[HSE06 hybrid DFT] wurtzite indium nitride (space group P63mc, #186), Sn on the In site (Sn_In) (remark: further charges may be stable): (+/0) donor level above the valence band = 0.67 eV, (+/0) donor level below the conduction band = 0.00 eV
[r2SCAN meta-GGA] ZnCd2C3N6 (space group C2/m, #12): wavenumber of the lowest-lying optical phonon at the Brillouin zone centre (negative if imaginary) = 84.98 cm-1, relative permittivity εr (electronic contribution, averaged over directions) = 4.267, long-wavelength refractive index n∞ averaged over polarisation directions = 2.066
[r2SCAN meta-GGA] BaIr2AsP (space group I4mm, #107): density of states at the Fermi level = 0.52 per eV per atom
[r²SCAN + SOC] PbS2 (lead(IV) sulfide) (space group I4/mcm, #140), n-type carriers (remark: The undoped crystal's own electrons and holes change the coefficient by 10 μV/K or more up to 10¹⁹ per cm³ at 300 K, up to 10¹⁹ at 600 K and up to 10²⁰ at 900 K, and the second set's often at heavier doping and lower temperature too. Those values hang on the gap, and on giving electrons and holes the same relaxation time. r2SCAN usually makes a gap too narrow. HSE06 gives these bands a gap of 0.25 eV): thermopower S with 1e+18 carriers/cm³ at 300 K = -108 μV K⁻¹, thermopower S with 1e+19 carriers/cm³ at 300 K = -190 μV K⁻¹, thermopower S with 1e+20 carriers/cm³ at 300 K = -68 μV K⁻¹
[r²SCAN+rVV10 with HSE06 band edges] TiO2(112) (I41/amd) on top of Cs2HgO2(110): barrier height for holes going from TiO2 to Cs2HgO2 = -2.73 eV, barrier height for electrons going from Cs2HgO2 to TiO2 = -2.54 eV
[r2SCAN meta-GGA] Y6GeAs5 (space group C2/m): volume = 24.8 Å3/atom
[r²SCAN shifted to the HSE06 gap] CsNaHg2F8 (space group P-1): n(0) = 1.71, high-frequency dielectric constant = 2.91, RI at 589 nm = 1.87, long-wavelength Δn = 0.351, birefringence value (Δn) at λ = 589 nm = 0.609, threshold energy for direct absorption of 1 per micrometer = 2.37 eV
[r2SCAN meta-GGA] Hf4AuSnN2 (space group P-6m2, #187): G = 89.2 GPa, elastic modulus = 229 GPa, Poisson coefficient = 0.28, ρ = 13.5 g/cm³, B = 176 GPa, Ranganathan–Ostoja-Starzewski anisotropy index = 0.06
[r2SCAN meta-GGA] SrHfO3 (strontium hafnate) (space group R-3, #148), (0001) biaxial strain, ε = -1%: E_strained − E_unstrained = 2.823 meV per atom, average of the two in-plane principal stresses (tension taken as positive) = -3.085 GPa
[HSE06 hybrid DFT] BaGa4O7 (space group P63/m, #176), (10-11) slab, top layer O, then O and Ga, from the bulk band edges: valence band maximum below the vacuum level = 7.54 eV
[r2SCAN meta-GGA] Ti3PdPt2Zn2Al (space group Amm2, #38): density of states at the Fermi level = 0.34 per eV per atom
[r2SCAN meta-GGA] Sr2Au3GaGe4 (space group P-4m2, #115): interband ε2 at 3 eV = 12, interband ε2 at 5 eV = 6.6